Q: What does DFT-r2SCAN give for Na8Sn (I4/mmm)?
A: The net moment is 0.00 μB/formula unit.

Q: What does r2SCAN+rVV10 give for Sr2ThSn2As4 (P-3m1, #164)?
A: The net moment is 0.00 μB/formula unit.

Task: estimate the r2SCAN+rVV10 result for MnAu2Ag6 (C2/m, #12) (remark: another spin order may be lower).
Answer: net moment 4.44 μB/formula unit

Task: estimate the HSEsol result for RbLiZnSe2 (I-4m2, #119).
Answer: net moment 0.00 μB/formula unit

Task: estimate the DFT-r2SCAN result for Ca2ScTaO6 (R3, #146).
Answer: net moment 0.00 μB/formula unit

Task: estimate the DFT-r2SCAN result for C16 Zr2Ni (I4/mcm, #140).
Answer: net moment 0.00 μB/formula unit

Task: estimate the DFT-r2SCAN result for Ru4AlSi3 (P4/mmm, #123).
Answer: net moment 0.00 μB/formula unit

Task: estimate the DFT-r2SCAN result for LiZn4N3 (Imm2, #44).
Answer: net moment 0.00 μB/formula unit